Q: What does DFT-r2SCAN give for TaNiRuPt (Pmmm, no. 47)?
A: The local magnetic moment on Ta is -0.08 μB, the local magnetic moment on Ni is 0.49 μB, the local magnetic moment on Ru is 0.28 μB and the local magnetic moment on Pt is 0.12 μB.

Task: estimate the DFT-r2SCAN result for Hf$_5$TaCo$_6$ (Immm, no. 71).
Answer: local magnetic moment on Ta 0.05 μB

Task: estimate the DFT-r2SCAN result for CrNiPd$_4$ (C2/m, no. 12).
Answer: local magnetic moment on Ni 1.08 μB

Task: estimate the r2SCAN+U result for K$_2$MnV$_4$O$_{12}$ (P2$_1$/c, no. 14).
Answer: local magnetic moment on Mn 4.12 μB

Q: What does DFT-r2SCAN give for Am$_2$SnS$_5$ (Pbam, no. 55)?
A: The local magnetic moment on Am is 5.99 μB.

Q: What does DFT-r2SCAN give for Co2Ni2Rh (C2/m)?
A: The local magnetic moment on Co is 2.08 μB, the local magnetic moment on Ni is 0.84 μB and the local magnetic moment on Rh is 0.84 μB.

Task: estimate the DFT-r2SCAN result for Co$_3$IrAl$_4$ (P4/mmm, no. 123).
Answer: local magnetic moment on Ir -0.06 μB

Task: estimate the r2SCAN+rVV10 result for Cs$_4$Ce$_3$AgS$_8$ (R-3m, no. 166).
Answer: local magnetic moment on Ce 0.40 μB

Q: What does r2SCAN+U give for KFeAsF$_6$ (C2, no. 5)?
A: The local magnetic moment on Fe is 3.36 μB.

Q: What does DFT-r2SCAN give for MoFe$_3$ (Pm-3n, no. 223)?
A: The local magnetic moment on Mo is -0.92 μB and the local magnetic moment on Fe is 2.42 μB.

Q: What does DFT-r2SCAN give for CoNi2Cu2 (P-3m1)?
A: The local magnetic moment on Co is 2.00 μB and the local magnetic moment on Ni is 0.72 μB.

Task: estimate the r2SCAN+U+rVV10 result for Fe$_2$PdBr$_6$Cl$_2$ (P-3, no. 147).
Answer: local magnetic moment on Fe 3.74 μB, local magnetic moment on Pd -0.96 μB, local magnetic moment on Br 0.04 μB and local magnetic moment on Cl 0.18 μB